DFT results

Formula, Space group, Functional, Remark, Result
ZrFeP, P-62m, r²SCAN, -, volume of the unit cell 130.4 Å³; number of atoms in the cell 9
Ti2GeC MAX phase, P63/mmc, GGA-PBEsol, -, volume of the unit cell (Z = 2) 104.0 Å³; volume per atom 13.00 Å³
Hf-Mn-Cu compound Hf₅Mn₄Cu, #123, LDA, -, volume of the unit cell (10 atoms) 149.4 Å³; volume per atom 14.94 Å³
aluminum indium gallium arsenide Al₃InGa₂As₆, #1, GGA-PBEsol, -, volume of the unit cell 283.7 Å³; number of atoms in the cell 12; volume per atom 23.64 Å³
niobium pentoxide, #10, SevenNet-l3i5 (machine-learned potential), -, volume of the unit cell 101.1 Å³; number of atoms in the cell 7; volume per atom 14.44 Å³
calcium bromide iodide, #148, GGA-PBE, -, "volume of the unit cell (hexagonal axes, Z = 18) 3002 Å³"
Ti3VC2N2, I4/mmm, r²SCAN, -, volume of the unit cell 151.8 Å³; number of atoms in the cell 16
Fe7InCN, P4/nmm, MACE-MPA-0 (machine-learned potential), -, volume of the unit cell (20 atoms) 224.4 Å³
silver indium telluride, #160, PET-MAD-S 1.6 (machine-learned potential), -, volume of the unit cell (hexagonal axes) 409.5 Å³; number of atoms in the cell 12
K₃Mo₂O₇Br, #194, r²SCAN+rVV10, -, volume of the unit cell 506.5 Å³; number of formula units Z 2
ordered In₀.₅Al₀.₅As, #31, revTPSS, -, volume of the unit cell 204.3 Å³; number of atoms in the cell 8
MgCd3Hg2Te6, C2, r²SCAN, -, volume of the unit cell (24 atoms) 842.9 Å³
zirconium ruthenium boride ZrRuB, #189, r²SCAN, -, volume of the unit cell 119.4 Å³; number of formula units Z 3
strontium magnesium arsenide SrMg₂As₂, #164, PET-OMat-S (machine-learned potential), -, volume of the unit cell 127.7 Å³; number of atoms in the cell 5
CdSbBr, #11, LDA, doubtful: this method may have relaxed the cell to another structure than the given one, volume of the unit cell 175.3 Å³; number of formula units Z 2; volume per atom 29.21 Å³
Sc-Zr-In compound Sc₂ZrIn, #123, LAK, -, volume of the unit cell 97.42 Å³; number of formula units Z 1
titanium vanadium molybdenum oxide TiVMoO₆, #102, r²SCAN+U, -, volume of the unit cell (18 atoms) 192.2 Å³
NaCl-type lanthanum arsenide, -, GGA-PBE, -, volume of the unit cell (Z = 4) 238.0 Å³; volume per atom 29.75 Å³
LiGe, I41/a, HSE, -, volume of the unit cell 546.6 Å³; number of formula units Z 16; volume per atom 17.08 Å³
cobalt nickel phosphide Co₃Ni₉P₄, #1, r²SCAN, -, volume of the unit cell 171.8 Å³; number of atoms in the cell 16
SrCAs2, R-3m, GGA-PBEsol, -, volume of the unit cell (hexagonal axes) 397.1 Å³; number of atoms in the cell 12
V-Mo-Cr compound V₂MoCr, #216, MS1, -, volume of the unit cell 212.0 Å³; number of formula units Z 4
strontium scandium niobium oxide Sr₂ScNbO₆, #38, GGA-PBEsol, -, volume of the unit cell 264.4 Å³; number of atoms in the cell 20
barium tungsten fluoride BaWF₇, #14, r²SCAN+U, -, volume of the unit cell 553.7 Å³; number of formula units Z 4